Simulation summary

At the DFT (r2SCAN) level, PbEu(OH)2Br2 [Cm, no. 8] shows a volume of 19 Å3/atom.